Computed values

BaLaNa2 in P4/mmm, no. 123, in the BaCa2La lattice / HSE06 hybrid DFT / density of states N(E) averaged over approximately E_F ± 0.2 eV: 1.456 states/eV per atom / average Fermi velocity: 2.370 10⁵ m/s
La5IrGa2 in Pbam, (100) surface, 19.8 Å film / r2SCAN+SOC / density of states N(E) averaged over approximately E_F ± 0.2 eV: 0.957 states/eV per atom